First-principles data

Within DFT-PBE, SrLi4CTe (R3m) is found to have a unit-cell volume (hexagonal axes, Z = 3) of 381.0 Å³.

Cs₄Te₄Zr (C2/c) was studied in DFT (r2SCAN), where its unit-cell volume equals 1887 Å³ and its number of formula units Z equals 4.

Al₂V₅ (C2/m) was studied in DFT (r2SCAN), where its unit-cell volume equals 197.8 Å³ and its number of formula units Z equals 2.

Within DFT-PBEsol, BiIn₆S₁₂Sb (Pm) is found to have a unit-cell volume (20 atoms) of 457.6 Å³ and a volume per atom of 22.88 Å³.

O₆OsTa (Fm3̄m) was studied in DFT (r2SCAN), where its unit-cell volume (32 atoms) equals 441.3 Å³.

Within PBE+D3(BJ), Sb2S (P4/nmm) is found to have a unit-cell volume of 140.9 Å³ and a number of formula units Z of 2.

Within DFT-PBEsol, Al₂GaInO₆ (R3) is found to have a unit-cell volume (hexagonal axes) of 291.3 Å³ and a number of formula units Z of 3.

Within DFT (r2SCAN), AlGaInSb₃ (Cc) is found to have a unit-cell volume of 744.4 Å³, a number of atoms in the cell of 24 and a volume per atom of 31.02 Å³.

Ca₃Ga₂N₄ (C2/c) was studied in DFT (r2SCAN), where its unit-cell volume (36 atoms) equals 491.0 Å³ and its volume per atom equals 13.64 Å³.

Ba₂CoO₆Sb (P4/mbm) was studied in r2SCAN+U, where its unit-cell volume (Z = 2) equals 270.8 Å³.

CuSbSe (Pmn2₁) was studied in DFT (r2SCAN), where its unit-cell volume equals 128.2 Å³ and its number of atoms in the cell equals 6.

Ga₅HfRh (P4/mmm) was studied in DFT (r2SCAN), where its unit-cell volume equals 116.7 Å³ and its number of formula units Z equals 1.

Within PET-OMat-S (machine-learned potential), cuprous fluoride (F4̄3m) is found to have a unit-cell volume of 114.3 Å³ and a number of atoms in the cell of 8.

Within HSEsol, ErKS₂ (R3̄m) (remark: not the ground state) is found to have a unit-cell volume (hexagonal axes) of 297.0 Å³, a number of formula units Z of 3 and a volume per atom of 24.75 Å³.

Within hybrid DFT (HSE06), Bi₂In₄SSe (F222) is found to have a unit-cell volume (32 atoms) of 868.7 Å³.

Within r2SCAN+rVV10, AsNi₅Zr (P4/mmm) is found to have a unit-cell volume (7 atoms) of 90.80 Å³ and a volume per atom of 12.97 Å³.

Within hybrid DFT (HSE06), IrKTe₂ (P3̄m1) is found to have a unit-cell volume (4 atoms) of 112.3 Å³.

Within PET-OMat-S (machine-learned potential), Ni2FeCo (Pmm2) is found to have a unit-cell volume (4 atoms) of 43.91 Å³.

Ga₂MgP₄Si (I4̄2m) was studied in r2SCAN+D3(BJ)-ATM, where its unit-cell volume (Z = 2) equals 325.9 Å³ and its volume per atom equals 20.37 Å³.

BaMn₂Sn₂ (I4/mmm) was studied in PET-OMat-S (machine-learned potential), where its unit-cell volume (Z = 2) equals 265.4 Å³.

Within DFT (r2SCAN), lanthanum(III) oxide (R3̄c) is found to have a unit-cell volume (hexagonal axes, Z = 6) of 528.9 Å³.

Mg₅Ti₂ (R3̄m) was studied in DFT-PBEsol, where its unit-cell volume (hexagonal axes, Z = 3) equals 427.2 Å³.

Within DFT (r2SCAN), BaCu₄O₆Sr (C2/m) is found to have a unit-cell volume of 338.2 Å³, a number of formula units Z of 2 and a volume per atom of 14.09 Å³.

Within PET-OMat-S (machine-learned potential), B1-molybdenum mononitride (Fm3̄m) is found to have a unit-cell volume (Z = 4) of 81.74 Å³.

Au₂Nb₃V (Amm2) was studied in DFT-PBEsol, where its unit-cell volume (12 atoms) equals 197.5 Å³.

Cd₄SeTe₃ (R3̄m) was studied in PET-OMAD-S (machine-learned potential), where its unit-cell volume (hexagonal axes) equals 619.0 Å³, its number of formula units Z equals 3 and its volume per atom equals 25.79 Å³.

Within r2SCAN+rVV10, Na2Se·5H2O (Cmcm) is found to have a unit-cell volume of 718.6 Å³ and a number of formula units Z of 4.

CdMg₃N₂O (P4/mmm) was studied in DFT (r2SCAN), where its unit-cell volume equals 82.72 Å³ and its number of formula units Z equals 1.

Within DFT (r2SCAN), cerium mononitride (Fm3̄m) is found to have a unit-cell volume of 127.8 Å³ and a number of atoms in the cell of 8.

Within r2SCAN+rVV10, ZnCoS2 (I-42d) is found to have a unit-cell volume (16 atoms) of 297.4 Å³.

K₂Rb₂SSe (P4mm) was studied in PET-OMat-S (machine-learned potential), where its unit-cell volume (6 atoms) equals 226.5 Å³ and its volume per atom equals 37.75 Å³.

Al₅In (C2/m) was studied in SevenNet-l3i5 (machine-learned potential), where its unit-cell volume equals 222.3 Å³ and its number of formula units Z equals 2.